Computed values

monoclinic ZnAl2VO6 in C2/c | r2SCAN+U | formation energy relative to the convex hull: 104 meV/atom | mass per unit volume: 4.07 g/cm³
YCu2Au4 in I4/mmm | r²SCAN | principal EFG component Vzz at the Y site: 1.58 ×10²¹ V/m² | Y quadrupolar asymmetry parameter ηQ: 0.01 | principal EFG component Vzz at the Cu site: -0.18 ×10²¹ V/m² | unsigned quadrupole coupling constant (QCC) of Cu: 0.965 MHz | Cu NQR frequency ν_NQR (highest line): 0.483 MHz
film of cubic Cs(110) on cubic AlAs(110) | r2SCAN+rVV10 with HSE06 band edges (remark: this method failed a lab check: a barrier's change between two metals on one substrate) | Schottky barrier to the conduction band: 0.45 eV | Schottky barrier to the valence band: 1.53 eV
rhombohedral CdPdF6 in R-3, Pd interstitial (Pd_i), in the growth regime where the defect forms most readily | r2SCAN with HSE06 band edges (remark: further charges may be stable) | formation energy in the +1 charge state with the Fermi level at the valence band maximum: -0.52 eV
orthorhombic ScAl2 in Cmmm | r²SCAN | principal EFG component Vzz at the Sc site: -0.56 ×10²¹ V/m² | Sc quadrupolar asymmetry parameter ηQ: 0.58 | unsigned quadrupole coupling constant (QCC) of Sc: 2.96 MHz | Sc NQR frequency ν_NQR (highest line): 0.612 MHz
orthorhombic TiTa2C in Cmmm, (021) face | r2SCAN+rVV10 | surface energy σ: 3.0 J m⁻²
orthorhombic HfTaB4 in Immm | r2SCAN+D3(BJ)-ATM+SOC | V/N: 9 Å³/atom
orthorhombic Cs2PdRh2S4 in Fmmm | r2SCAN+rVV10 | highest spin moment in any atom-centred sphere: 0.67 μ_B | total energy of the lowest non-AM ordering minus that of the lowest AM ordering: -80 meV per magnetic atom
tetragonal Ga2NP in P-4m2 | HSE | minimum optical phonon frequency ω_min at the Γ point (imaginary modes negative): 91.61 cm^-1
Pd6Ag2P in Fm-3m | r2SCAN with the coupling to phonons | r2SCAN electronic specific heat coefficient γ, including any spin-orbit correction: 9.32 mJ/(mol K²)
rhombohedral AuCN in R3m | r2SCAN+D3(BJ)-ATM | V/N: 19 Å³/atom
Y2PdSn4 in Amm2 | r²SCAN | Im ε_inter at ħω = 3 eV: 15 | Im ε_inter at ħω = 5 eV: 8.1